First-principles data

- monoclinic Pd4AuIn in C2/m, no. 12: r²SCAN unit cell volume (12 atoms) 192.2 Å³, volume per atom 16.02 Å³